Calculated properties

HSE gives KZn4Sb3 in P4/mmm a conventional cell volume (8 atoms) of 215.3 Å³.
r²SCAN predicts that LiIr2Sn3 in P6_3/mmc, no. 194 has a cell volume of 216.7 Å³ and a number of formula units Z of 2.
SevenNet-l3i5 (machine-learned potential) predicts that white tin (Sn) has a unit cell volume (4 atoms) of 113.4 Å³.
GGA-PBEsol gives Ta3Pb3C4Ge2 in Pmm2, no. 25 a unit cell volume of 234.4 Å³ and a number of atoms in the cell of 12.
HSE predicts that Nb2RuCu3 in P6_3/mmc, no. 194 has a volume of the unit cell of 168.9 Å³, a number of atoms in the cell of 12 and a volume per atom of 14.07 Å³.
PET-MAD-S 1.6 (machine-learned potential) predicts that Mg4La4ZnCd3In4 in P-43m has a volume of the conventional unit cell of 402.7 Å³, a number of formula units Z of 1 and a volume per atom of 25.17 Å³.
r2SCAN+rVV10 predicts that KPu2Br6 in P-31m has a unit cell volume (9 atoms) of 336.0 Å³ and a volume per atom of 37.33 Å³.
optB86b-vdW gives scacchite (MnCl2) in R-3m a unit cell volume (hexagonal axes) of 201.5 Å³ and a number of atoms in the cell of 9.
r²SCAN predicts that Ca8Ag2In in Cm, no. 8 has a unit cell volume of 723.8 Å³ and a number of atoms in the cell of 22.
GGA-PBEsol gives LaPt2Ag2 in Fmmm, no. 69 a unit cell volume (Z = 4) of 404.1 Å³.
OFR2 gives Lu5MgHf2N8 in C2/m, no. 12 a unit cell volume of 394.2 Å³ and a number of atoms in the cell of 32.
HISS gives Mg5Ag6Cd in Immm, no. 71 a unit cell volume of 445.1 Å³ and a number of atoms in the cell of 24.